Computed values

Compound; Space group; Theory; Volume of the conventional unit cell (Z = 2) [Å³]
Sc₆Ru₅Co; Immm; DFT-PBEsol; 376.0